Simulation summary

With r2SCAN+rVV10, we obtain for Nb2MoS6 (C2/m, No. 12) an exfoliation energy per unit area of 22.9 meV/Å², an energy of exfoliation of 74 meV per atom, an E_exf (lower-energy stacking) of 24.8 meV/Å², a monolayer density of states at the Fermi level of 0.25 per eV per atom and a monolayer band overlap of 0.16 eV. Calculations on PdTe5 (P2/m, No. 10) with r2SCAN+rVV10 yield a free-carrier plasma energy without interband screening of 5.12 eV, a minimum unscreened plasma energy over polarizations of 2.22 eV, a first (lowest) plasmon energy of 17.66 eV, a LSPR quality factor −ε′/ε″ (λ = 633 nm) of 0.96, a solar absorptance of an opaque sample of 24 % and a visible light transmission (VLT) through a 10 nm film of 22 %. With DFT-PBEsol, we obtain for CuBiSF2 (Cmcm, No. 63) a calculated Eg of 1.59 eV. Calculations on LaAu2Sn (R-3m, No. 166) with MACE-MPA-0 (machine-learned potential) yield a mean atomic volume of 24.0 Å^3/atom. Calculations on KZnB3O6 (P-1, No. 2) with DFT-r2SCAN yield an rms displacement of K along the a axis at 298 K of 0.129 angstrom, a square root of the b-axis mean-square displacement of K at 298 K of 0.114 angstrom, an rms displacement of K along c at 298 K of 0.126 angstrom, an rms displacement of Zn along the a axis at 298 K of 0.103 angstrom, a square root of the b-axis mean-square displacement of Zn at 298 K of 0.093 angstrom and an rms displacement of Zn along c at 298 K of 0.090 angstrom. Calculations on LiAlSnF8 (P-1, No. 2) with DFT-r2SCAN yield a mean atomic volume of 14.4 Å^3/atom. Calculations on LaYTi (P4/nmm, No. 129) with DFT-r2SCAN yield a G-modulus of 26.9 GPa, a modulus of elasticity of 66.3 GPa, a Poisson's ratio ν of 0.23, a density of 5.20 g/cm³, a bulk modulus of 41.1 GPa and a universal anisotropy factor AU of 0.18. With DFT-r2SCAN, we obtain for ScPtAs (P-62m, No. 189) a ρλ product along the least favorable axis of 170 ×10⁻¹⁶ Ω m². Calculations on CuH (P63mc) with optB86b-vdW yield a calculated Eg of 0.57 eV. Calculations on C7H6ClNS (P-1) with r2SCAN+rVV10 yield an electric field gradient (EFG) Vzz at nitrogen nuclei of -5.23 ×10²¹ V/m², a N quadrupolar asymmetry parameter ηQ of 0.39, a N quadrupolar coupling magnitude of 2.58 MHz, a highest zero-field quadrupole resonance frequency of the N nuclei of 2.19 MHz, an electric field gradient (EFG) Vzz at sulfur nuclei of 18.8 ×10²¹ V/m² and a S quadrupolar asymmetry parameter ηQ of 0.90. With r2SCAN+rVV10, we obtain for the Pd2Si(11-21)/Si2N2O(100) interface a smallest cross-interface atomic separation of 1.69 angstrom. Calculations on SrAl12O19 (P63mc, No. 186) with DFT-r2SCAN yield an electric field gradient (EFG) Vzz at strontium nuclei of -1.56 ×10²¹ V/m², a Sr quadrupolar asymmetry parameter ηQ of 0.00, a Sr quadrupolar coupling magnitude of 11.5 MHz and a highest zero-field quadrupole resonance frequency of the Sr nuclei of 1.92 MHz. Calculations on Mg4In3 (I4/mmm, No. 139) with DFT-r2SCAN yield an average volume of magnesium atoms by Bader partitioning of 9.9 Å3 and an average volume of indium atoms by Bader partitioning of 41.0 Å3. Calculations on MoRu6Al5 (Cmmm, No. 65) with DFT-r2SCAN yield an ωp of 4.30 eV, an RMS Fermi velocity of 4.10 ×10⁵ m/s, a ρ0 × λ of 13.0 ×10⁻¹⁶ Ω m², an ωp,min of 3.98 eV, a largest principal value of ωp of 4.49 eV and a product of resistivity and electron mean free path along the most favourable axis of 12.2 ×10⁻¹⁶ Ω m². With DFT (LDA), we obtain for RbCs4AuP2 (R-3m, No. 166) a calculated Eg of 0.58 eV. Calculations on ZrTiAs2O (C2/m, No. 12) with SevenNet-0 (machine-learned potential) yield a mean atomic volume of 18.5 Å^3/atom.